{"formula": "TiNb6Pb", "sg": "Amm2", "xc": "DFT-r2SCAN", "crystal density [g/cc]": 9.069, "mean distance to the closest neighbouring atom [Å]": 2.835, "a-axis lattice constant [Å]": 3.418, "b [Å]": 9.312, "cell parameter along the c axis [Å]": 9.347, "average distance from the Pb site to its 14 nearest neighbors [Å]": 3.138}
{"formula": "LaGa3(BO3)4", "sg": "R32, #155", "case": "for T = 600 K", "xc": "DFT-r2SCAN", "κL along a [W/(m K)]": 2.8, "phonon thermal conductivity along b [W/(m K)]": 2.8, "c-axis phonon thermal conductivity kph [W/(m K)]": 2.6}
{"formula": "ordered Hg0.75Cd0.25Cl2", "sg": "R-3m, #166", "xc": "r2SCAN+rVV10 shifted to the HSE06 gap", "n(E ⊥ c) at 589 nm": 2.06, "RI at 589 nm (along c)": 2.00}
{"formula": "CdMoO2(PO4)", "sg": "P2_1/c, #14", "xc": "r2SCAN+rVV10", "bulk elastic modulus [GPa]": 122}
{"formula": "B20 PtAl", "sg": "P2_13, #198", "case": "(111) plane strained biaxially by +0.8%", "xc": "EAM (force field)", "remark": "without LO-TO splitting", "ω_max(Γ) [cm-1]": 309}
{"formula": "Zr2Co3", "sg": "Cmce, #64", "xc": "DFT-r2SCAN", "worst-axis resistivity scaling figure of merit ρ0 × λ [×10⁻¹⁶ Ω m²]": 35.1}
{"formula": "La3SiO2N3", "sg": "Fmm2, #42", "xc": "DFT-r2SCAN", "remark": "signs depend on the cell's orientation", "r33 [pm/V]": -5.46, "r13 [pm/V]": -2.12, "r23 [pm/V]": -1.83, "r42 [pm/V]": -1.49, "r51 [pm/V]": -1.39}
{"formula": "P63/mmc MoS2(0001) on P3121 B2O3(01-11)", "xc": "r2SCAN+rVV10 with HSE06 band edges", "barrier height for holes going from the film to the substrate [eV]": 4.02, "barrier height for electrons going from the substrate to the film [eV]": -3.05}